First-principles data

KAuO₂(011) covered by cubic ZnS(110) by r2SCAN+rVV10 -> ideal work of separation (W_sep) 0.42 J/m², shortest nearest-neighbor distance across the interface 2.04 Å, dipole-induced potential shift at the interface 0.93 eV
Cs₃LiCe₂Te₆ (space group No. 12) by r2SCAN+rVV10 -> Te 5s-band center vs. VBM (occupied states) -9.61 eV, tellurium 5p occupation number per atom 4.7, Te 5p-band center vs. VBM (occupied states) -1.05 eV
LiCaMgSiN3 (space group C2/m), (110) surface, ending in N over LiCa by r2SCAN -> unoccupied surface-state depth (E_c − E_ss) 1.35 eV, average surface stress (f_xx + f_yy)/2 (positive in tension) 1.1 N/m
Ba₂TmInSe₅ (space group No. 36), at a temperature of 300 K by r2SCAN+rVV10 -> κ_L along a 3.0 W/m·K, lattice thermal conductivity along the b axis 0.94 W/m·K, κ_ph ∥ c 1.3 W/m·K
SrNiRhAl₅ (space group No. 44) by r2SCAN -> elastic constant C11 139 GPa, elastic constant C12 55.4 GPa, elastic constant C13 40.1 GPa, elastic constant C22 170 GPa, elastic constant C23 58.8 GPa, elastic constant C33 118 GPa
Ba2PdAu3Sn4 (space group P-4m2) by r2SCAN -> unscreened plasma energy of the conduction electrons 4.59 eV, lowest of the three principal unscreened plasma energies 3.22 eV, lowest volume plasmon energy E_p 11.23 eV, LSPR quality factor −ε′/ε″ (λ = 633 nm) 0.34, absorptance averaged over the solar spectrum in the opaque limit 40 %, luminous transmittance of a 10 nm thick film 35 %
Th2Ni17-type Gd₂Ni₁₇ by r2SCAN -> volume magnetization μ_0M 0.25 T, spin polarization at E_F 68 % [observed: saturation moment per atom = 0.463 μB]
non-crystalline Ti₀.₅₄Nb₀.₄Hf₀.₀₆O₂.₂ by r2SCAN+rVV10 (remark: a learned potential made the glass) -> harmonic c_V at 500 K 0.645 J/g·K, harmonic c_V at 600 K 0.669 J/g·K
(110)-oriented C₁₃H₉MnNO₅ surface (space group No. 74), terminated by 3 H (out of C₂H₃), with O, 2 C (out of 3 C), CONH, H, 3 C, C₂H₂ (out of C₂H₃) and C beneath, from the bulk band edges by r2SCAN+rVV10 -> surface ionization potential 4.73 eV
indium tellurate (space group No. 150), In vacancy (VIn), 3f (0.71, 0, 0.5), growth limit minimizing the defect's ΔH_f by r2SCAN with HSE06 band edges -> ΔE_f(q = +1) with the Fermi energy at the VBM 5.36 eV, ΔE_f(q = -2) with the Fermi energy at the VBM 10.13 eV, ΔE_f(q = -3) with the Fermi energy at the VBM 12.55 eV
Ca4Pd4As3 (space group C2/c) by r2SCAN -> electronic density of states at the Fermi level N(E_F) 0.30 per eV per atom
Lu₅Au₂Te₂ (space group No. 64) by r2SCAN+rVV10 -> ratio of absorption cross-section to particle volume for a small sphere suspended in water at wavelengths of 400 to 700 nm 20 μm²/μm³, ratio of absorption cross-section to particle volume for a small sphere suspended in water at wavelengths of 700 to 1350 nm 5.8 μm²/μm³
Fe₃PdP₂ (space group No. 26) by r2SCAN (remark: metallic, and in good metals electrons carry most of the heat) -> B/G ratio 2.01, longitudinal sound velocity 6.21 km/s, shear wave velocity 3.40 km/s, mean sound velocity v_m 3.79 km/s, T_D 495 K, κ_L,min 1.4 W/m·K
InAlN₂ (space group No. 33), Mn-for-In substitution (MnIn) by r2SCAN with HSE06 band edges -> number of unpaired electrons per defect of charge +2 2, number of unpaired electrons per defect of charge +1 3, number of unpaired electrons per defect of charge 0 4, number of unpaired electrons per defect of charge -1 5
ZrTa₃Ge₄Te₄ (space group No. 107) by LDA -> density of states within about 0.4 eV of the Fermi energy 0.440 states/eV per atom
RbBiMnI₆ (space group No. 149) by r2SCAN+U+rVV10 -> absolute local spin moment on Mn including SOC 4.63 μ_B
Ca₂ZnF₆ (space group No. 14) by HSE06 -> high-frequency dielectric constant 2.08, optical index n 1.44, optical birefringence 0.021, normal-incidence reflectance below the band gap 0.033, electronic polarisability 7.84 Å³ per formula unit
Ni₆AlAs (space group No. 123) by r2SCAN -> interband part of Im ε(ω) at a photon energy of 0.5 eV 38, interband part of Im ε(ω) at a photon energy of 0.75 eV 45, interband part of Im ε(ω) at a photon energy of 1 eV 59, interband part of Im ε(ω) at a photon energy of 1.25 eV 64, interband part of Im ε(ω) at a photon energy of 1.5 eV 58, interband part of Im ε(ω) at a photon energy of 2 eV 27
YAg₂Al₂ (space group No. 129) by r2SCAN -> shear modulus of elasticity 31.0 GPa, Young's modulus (Y) 83.4 GPa, Poisson ratio 0.35, volumetric mass density 6.02 g/cc, inverse volume compressibility 91.2 GPa, universal elastic anisotropy index 0.97
PbS(100) covered by MnPd(001) by r2SCAN+rVV10 (remark: this method failed a lab check: work of separation) -> ideal work of separation (W_sep) 1.33 J/m²
Cd₃O₂S (space group No. 9), interstitial H atom (Hᵢ), under the most favorable growth conditions for the defect by r2SCAN with HSE06 band edges -> formation energy for E_F in the middle of the band gap -0.61 eV
AgSnO(AsO₄) (space group No. 15), N-for-O substitution (NO), frac. coords [0.1, 0.21, 0.62], Wyckoff symbol 8f by r2SCAN with HSE06 band edges -> zero-phonon energy for hole capture at a centre of charge -1 1.54 eV, Franck–Condon relaxation energy on hole trapping by the -1 charge state 0.52 eV, ΔE_b (classical, nonradiative hole capture, q = -1) 0.50 eV, vertical emission energy for radiative hole capture by the -1 state 1.02 eV
Ta3NbV2C3 (space group Cm), neutral C vacancy (next to 2 Nb, 3 Ta and 1 V), 27-atom cell by HSE06 -> density of states within about 0.4 eV of the Fermi energy 0.346 states/eV per atom
Ca₆Se₃Te₂S (space group No. 12) by r2SCAN -> static k value 12.2
Ni₄Pt₅ (space group No. 139) by r2SCAN -> spectral reflectance R(λ) at 450 nm 65 %, spectral reflectance R(λ) at 550 nm 70 %, spectral reflectance R(λ) at 633 nm 74 %, spectral reflectance R(λ) at 650 nm 74 %
neodymium metaphosphate (space group No. 20) by r2SCAN -> DOS effective mass m_d* of the conduction band 0.58 m_e, CB effective density of states at room temperature 1.1e+19 cm⁻³, energy distance from the lowest conduction band to the next 0.36 eV, effective mass of a hole (m*_h) 3.5 m_e, density of states effective mass of holes 8.6 m_e, N_V (300 K) 6.3e+20 cm⁻³
Mg₄CdZnS₆ (space group No. 10) by PBEsol -> incompressibility 82 GPa
Ti₃Ru₅ (space group No. 123) by r2SCAN -> volumetric mass density 9.410 g/cc, average nearest-neighbor distance ⟨d_NN⟩ 2.598 Å, unit-cell parameter a 3.042 Å, lattice constant c 12.38 Å, average nearest-neighbor distance at the 14-coordinate Ru site 2.834 Å
La₃Ga₃Al₂SnO₁₄ (space group No. 150), free holes by r2SCAN + SOC -> maximum power factor divided by relaxation time at room temperature 12 ×10¹⁰ W/(m K² s), maximum power factor divided by relaxation time at 600 K 14 ×10¹⁰ W/(m K² s), maximum power factor divided by relaxation time at 900 K 13 ×10¹⁰ W/(m K² s)
Cs₃Ge₂Br₇ (space group No. 139) by r2SCAN+rVV10 -> formation energy -1.37 eV/atom
Rh3PdIn4 (space group I4/mmm) by r2SCAN -> formation energy -0.52 eV/atom
La₂AsTe (space group No. 123) by r2SCAN+rVV10 -> Bader volume averaged over La sites 23.9 Å³, Bader volume averaged over As sites 38.4 Å³, Bader volume averaged over Te sites 40.0 Å³